First-principles data

DFT-PBEsol run on ZnLiKO2 (C2/m, #12) finished: cell volume V (20 atoms) = 251.7 Å³
DFT (LDA) run on half-Heusler lithium zinc arsenide finished: cell volume V = 195.8 Å³, number of atoms in the cell = 12, volume per atom = 16.31 Å³
DFT-r2SCAN run on Al3Zn5La2 (P-4m2, #115) finished: cell volume V (10 atoms) = 199.0 Å³
DFT-r2SCAN run on WSn2BaO6 (R-3, #148) finished: cell volume V (hexagonal axes, Z = 3) = 490.5 Å³
MACE-MPA-0 (a learned potential that was trained on PBE), at its own relaxed structure and not DFT's run on OsSe2 (Pa-3) finished: cell volume V (Z = 4) = 214.8 Å³
SevenNet-l3i5 (machine-learned potential) run on Hf2VN3 (P-3m1) finished: cell volume V (6 atoms) = 63.59 Å³, volume per atom = 10.60 Å³
DFT-r2SCAN run on Pd5FeV2 (Pbam, #55) finished: cell volume V (16 atoms) = 229.3 Å³
optB88-vdW run on Bi2PtSr (Cmmm, #65) finished: cell volume V = 241.9 Å³, number of formula units Z = 2
SevenNet-0 (machine-learned potential) run on Hf2ZrBa3O9 (P4/mmm, #123) finished: cell volume V = 225.4 Å³, number of formula units Z = 1, volume per atom = 15.02 Å³
DFT-r2SCAN run on Al2Sc6O (Fm-3m, #225) finished: cell volume V (Z = 4) = 688.2 Å³, volume per atom = 19.12 Å³
MACE-MPA-0 (machine-learned potential) run on PtLaAsO (P4/nmm, #129) finished: cell volume V = 145.5 Å³, number of atoms in the cell = 8, volume per atom = 18.19 Å³
r2SCAN+U run on Nb4Fe3KO12 (Im-3, #204) finished: cell volume V (Z = 2) = 460.0 Å³
DFT-r2SCAN run on B2 RuV (Pm-3m, #221) finished: cell volume V (2 atoms) = 26.92 Å³
DFT-PBEsol run on GaRu2V (P42/mmc, #131) finished: cell volume V (16 atoms) = 212.0 Å³
MACE-MPA-0 (machine-learned potential) run on scandium tantalate (Cmmm, #65) finished: cell volume V = 146.0 Å³, number of atoms in the cell = 12
DFT-r2SCAN run on Al6AgTi (P-6m2, #187) finished: cell volume V = 130.1 Å³, number of formula units Z = 1
r2SCAN+rVV10 run on Sn2AuSiAs3 (P1, #1) finished: cell volume V = 1608 Å³, number of atoms in the cell = 70, volume per atom = 22.97 Å³
DFT-HSE06 run on Hf5C4O (R-3m, #166) finished: cell volume V (hexagonal axes, Z = 3) = 372.2 Å³
DFT-r2SCAN run on ZnRbAs (P63/mmc, #194) finished: cell volume V = 170.0 Å³, number of atoms in the cell = 6
DFT-HSE06 run on Zr2SrO5 (Pnma, #62) finished: cell volume V (32 atoms) = 476.2 Å³
DFT-PBEsol run on Al4AuNi (P3m1, #156) finished: cell volume V = 89.68 Å³, number of formula units Z = 1
MACE-MPA-0 (machine-learned potential) run on CaBaO2 (Pnma, #62) finished: cell volume V = 293.2 Å³, number of formula units Z = 4
r2SCAN+rVV10 run on Pd2S3 (Pmmn, #59) finished: cell volume V (10 atoms) = 207.3 Å³, volume per atom = 20.73 Å³
DFT-PBEsol run on ZnHgSeTe (Cc, #9) finished: cell volume V = 448.1 Å³, number of atoms in the cell = 16, volume per atom = 28.01 Å³
DFT-PBEsol run on Cu2HgSiS2Se2 (Fmm2) finished: cell volume V (32 atoms) = 651.4 Å³, volume per atom = 20.36 Å³
DFT-r2SCAN run on Ru7V (Fm-3m, #225) finished: cell volume V (32 atoms) = 432.2 Å³
PET-OMat-S (machine-learned potential) run on Al6Zn6LuY2 (Fmmm, #69) finished: cell volume V (60 atoms) = 1103 Å³, volume per atom = 18.38 Å³
r2SCANh run on Ga24Ge5SiO48 (P2/m, #10) finished: cell volume V = 833.0 Å³, number of formula units Z = 1, volume per atom = 10.68 Å³
MACE-MPA-0 (machine-learned potential) run on Bi2Co3Te2 (C2/m, #12) finished: cell volume V (Z = 4) = 640.9 Å³
vdW-DF3-opt2 run on ThSi2-type yttrium disilicide (I41/amd, #141) finished: cell volume V (12 atoms) = 229.0 Å³
DFT-HSE06 run on GaInIr2 (P4/mmm, #123) finished: cell volume V = 60.85 Å³, number of atoms in the cell = 4, volume per atom = 15.21 Å³
r2SCAN+rVV10 run on ZnGdFrTe3 (Cmcm, #63) finished: cell volume V = 883.2 Å³, number of atoms in the cell = 24